{"formula": "EuMnSbF", "sg": "#129", "xc": "r2SCAN+rVV10", "theoretical density [g/cm^3]": 6.91, "energy above the convex hull of competing phases [meV/atom]": -59, "cohesive energy (E_coh) [eV per atom]": 4.41}
{"formula": "Li₃AgCl₄", "sg": "#221", "xc": "PBE", "harmonic mean of the directional hole effective masses [m_e]": 0.593, "mixing enthalpy with respect to Fm-3m AgCl and Fm-3m LiCl [meV/atom]": 32.23}